| Formula | Space group | Functional | Result |
|---|---|---|---|
| Cd2MnO3 | P-3m1 | PET-OMat-S (machine-learned potential) | unit cell volume (Z = 1) 77.55 Å³ |
| Nb₃MoS₈ | No. 160 | rVV10 | unit cell volume (hexagonal axes) 703.8 Å³; number of atoms in the cell 36 |